Simulation summary

We ran DFT-PBEsol on CaRh2Sn7 (I4/mmm) and found that its unit cell volume (20 atoms) is 456.5 Å³.

We ran DFT-PBE on phenacite-type Ge3N4 and found that its unit cell volume is 178.1 Å³ and its number of atoms in the cell is 14.

We ran PET-OMat-S (machine-learned potential) on Gd3AlGe (Pm-3m) and found that its cell volume V is 158.8 Å³ and its number of formula units Z is 1.

We ran DFT-r2SCAN on PdPtGaAl (P2_1) and found that its conventional cell volume (Z = 2) is 116.7 Å³.

We ran DFT-HSE06 on Ba3TaCuAs4 (Pnma) and found that its unit cell volume is 1122 Å³, its number of formula units Z is 4 and its volume per atom is 31.17 Å³.

We ran DFT-r2SCAN on Ti3MoC2N2 (P4mm) and found that its unit cell volume is 78.94 Å³, its number of formula units Z is 1 and its volume per atom is 9.867 Å³.

When V2W (I4/mmm) is calculated with DFT-HSE06, the unit cell volume is 83.52 Å³ and the number of atoms in the cell is 6.

We ran DFT-r2SCAN on Ag3AsS4 (Pmn21) and found that its volume of the unit cell is 360.2 Å³ and its number of formula units Z is 2.

When IrSn4 (P4/nbm) is calculated with DFT-r2SCAN, the unit cell volume (Z = 2) is 232.3 Å³.

When LaAuSi (P63mc) is calculated with MACE-MPA-0 (machine-learned potential) (remark: doubtful), the unit cell volume is 141.3 Å³ and the number of atoms in the cell is 6.

We ran DFT-r2SCAN on Tb2FeGa8 (P4/mmm) and found that its unit cell volume is 198.2 Å³, its number of atoms in the cell is 11 and its volume per atom is 18.02 Å³.

When SnF2 (P4_12_12) is calculated with DFT-PBE, the volume of the unit cell (Z = 4) is 239.9 Å³.

When ScZn2Al3 (P6/mmm) is calculated with DFT-HSE06, the unit cell volume (6 atoms) is 105.2 Å³.

When Ta2WTi (F-43m) is calculated with DFT-PBEsol, the unit cell volume is 266.4 Å³ and the number of atoms in the cell is 16.

We ran SevenNet-l3i5 (machine-learned potential) on YbPtSb (F-43m) and found that its conventional cell volume (Z = 4) is 290.9 Å³.

When ordered Mg0.25Hg0.75Te (P-43m) is calculated with DFT-PBEsol, the unit cell volume is 275.5 Å³ and the number of atoms in the cell is 8.

When BeSe2 (Pnnm) is calculated with PBE0, the volume of the conventional unit cell (6 atoms) is 104.9 Å³.

We ran DFT-HSE06 on KHF2 (R-3m) and found that its cell volume (hexagonal axes, 12 atoms) is 209.2 Å³ and its volume per atom is 17.43 Å³.

When SrAgP (P63/mmc) is calculated with r²SCAN+rVV10, the unit-cell volume is 137.7 Å³ and the number of atoms in the cell is 6.

We ran DFT-r2SCAN on Lu4Sc2Hf4C8Bi (P2/m) and found that its unit cell volume is 306.8 Å³, its number of atoms in the cell is 19 and its volume per atom is 16.15 Å³.

When Ag7Cu (Pmmm) is calculated with DFT-PBEsol, the cell volume V is 128.3 Å³, the number of atoms in the cell is 8 and the volume per atom is 16.04 Å³.

When NiAs-type TiS is calculated with AM05, the conventional cell volume is 56.86 Å³ and the number of atoms in the cell is 4.

When Ti2WNi (P4/mmm) is calculated with DFT-HSE06, the cell volume V is 58.71 Å³ and the number of atoms in the cell is 4.

We ran DFT-PBEsol on ScPt6Cd (P4/mmm) and found that its cell volume (Z = 1) is 124.6 Å³.